{"formula": "trigonal GeO2 (10-10)/rhombohedral MgPdF6 (0001) junction", "xc": "r2SCAN+rVV10", "shortest interatomic distance across the interface [Å]": 1.72}
{"formula": "Fm-3m Ni(111) on R-3m Bi2Te3(0001)", "xc": "r2SCAN+rVV10", "shortest interatomic distance across the interface [Å]": 2.56}
{"formula": "tetragonal ZrSiSe (001)/orthorhombic Bi2S3 (100) junction", "xc": "r2SCAN+rVV10", "shortest interatomic distance across the interface [Å]": 3.24, "interface dipole Δ [eV]": 0.07}
{"formula": "fcc Co (100)/cubic BaTe (100) junction", "xc": "r2SCAN+rVV10", "shortest interatomic distance across the interface [Å]": 2.90, "interface dipole Δ [eV]": 1.68}
{"formula": "P213 PtAl(110) on Pnma SrZrO3(001)", "xc": "r2SCAN+rVV10", "shortest interatomic distance across the interface [Å]": 1.74, "interface dipole Δ [eV]": 1.76}
{"formula": "tetragonal ZnP2 (001)/trigonal SiO2 (01-11) junction", "xc": "r2SCAN+rVV10", "shortest interatomic distance across the interface [Å]": 1.66}
{"formula": "hexagonal Mg (10-11)/monoclinic HfS3 (001) junction", "xc": "r2SCAN+rVV10", "shortest interatomic distance across the interface [Å]": 2.45, "interface dipole Δ [eV]": -0.76}
{"formula": "CsCl-type TbMg (111)/monoclinic ZnV2O6 (201) junction", "xc": "r2SCAN+rVV10", "shortest interatomic distance across the interface [Å]": 1.95, "interface dipole Δ [eV]": -3.28}
{"formula": "I-42d SiO2(101) on R-3c InF3(0001)", "xc": "r2SCAN+rVV10", "shortest interatomic distance across the interface [Å]": 1.58}
{"formula": "Pbcn Mo2C(010) on P42/mnm ZnSb2O6(101)", "xc": "r2SCAN+rVV10", "shortest interatomic distance across the interface [Å]": 1.86, "interface dipole Δ [eV]": -2.32}
{"formula": "Pm-3m ScAl3(100) on P21/c HfO2(111)", "xc": "r2SCAN+rVV10", "shortest interatomic distance across the interface [Å]": 1.97, "interface dipole Δ [eV]": -0.01}
{"formula": "orthorhombic PtSi (101)/monoclinic SrAl4O7 (110) junction", "xc": "r2SCAN+rVV10", "shortest interatomic distance across the interface [Å]": 1.67, "interface dipole Δ [eV]": 1.22}
{"formula": "monoclinic Ir4Si5 (001)/hexagonal YCuO2 (10-10) junction", "xc": "r2SCAN+rVV10", "shortest interatomic distance across the interface [Å]": 1.62, "interface dipole Δ [eV]": 1.47}
{"formula": "P-31c Ti6O(0001) on R-3c FeBO3(0001)", "xc": "r2SCAN+rVV10", "shortest interatomic distance across the interface [Å]": 2.04}
{"formula": "rutile-type RuO2 (101)/orthorhombic InGaN2 (110) [wurtzite (10-10)] junction", "xc": "r2SCAN+rVV10", "shortest interatomic distance across the interface [Å]": 1.92, "interface dipole Δ [eV]": 0.29}
{"formula": "I4/mmm In(101) on P63/mmc WS2(0001)", "xc": "r2SCAN+rVV10", "shortest interatomic distance across the interface [Å]": 3.14, "interface dipole Δ [eV]": -0.435}